Ag2Ni2O5 in Fmmm by r2SCAN+U -> nearest neighbours (Ni–O) 1.90 Å, nearest neighbours (Ag–O) 2.13 Å
Ti2AlN in #166 by DFT (r2SCAN) -> nearest neighbours (Ti–N) 2.08 Å, nearest neighbours (Ti–Al) 2.85 Å
Li4NiPdGe2 in #115 by DFT (r2SCAN) -> nearest neighbours (Li–Ge) 2.49 Å, nearest neighbours (Ni–Ge) 2.49 Å, nearest neighbours (Li–Li) 2.53 Å, nearest neighbours (Li–Pd) 2.59 Å
Tl3Ho2BiTe6 in #12 by r2SCAN+rVV10 -> nearest neighbours (Ho–Te) 3.07 Å, nearest neighbours (Bi–Te) 3.13 Å, nearest neighbours (Tl–Te) 3.38 Å
YNiRu2C in #123 by DFT (r2SCAN) -> nearest neighbours (Ni–C) 1.96 Å, nearest neighbours (Ru–C) 2.08 Å, nearest neighbours (Y–Ru) 2.86 Å
Hf6MnSi2 in #189 by DFT (r2SCAN) -> nearest neighbours (Hf–Mn) 2.60 Å, nearest neighbours (Hf–Si) 2.79 Å
PtIn8O8 in Fm-3m by DFT (r2SCAN) -> nearest neighbours (In–O) 2.07 Å, nearest neighbours (Pt–In) 2.62 Å
orthorhombic Y(CO3)(OH) by DFT (r2SCAN) -> nearest neighbours (H–O) 0.97 Å, nearest neighbours (C–O) 1.27 Å, nearest neighbours (Y–O) 2.25 Å
Ca2V2O7(O2) in #15 by DFT (r2SCAN) -> nearest neighbours (O–O) 1.21 Å, nearest neighbours (V–O) 1.66 Å, nearest neighbours (Ca–O) 2.32 Å
C18H12Br2S4 in P21/c by r2SCAN+rVV10 -> nearest neighbours (C–H) 1.08 Å, nearest neighbours (C–C) 1.36 Å, nearest neighbours (C–S) 1.71 Å, nearest neighbours (C–Br) 1.87 Å
AgCuHfSe3 in #63 by DFT (r2SCAN) -> nearest neighbours (Cu–Se) 2.39 Å, nearest neighbours (Hf–Se) 2.67 Å, nearest neighbours (Ag–Se) 2.97 Å
HfCrMn in Imma by DFT (r2SCAN) -> nearest neighbours (Cr–Mn) 2.54 Å, nearest neighbours (Hf–Mn) 2.92 Å